First-principles data

crystal	space group	method	volume of the conventional unit cell (Z = 4) [Å³]
SnSi2	Imma	optB86b-vdW	241.9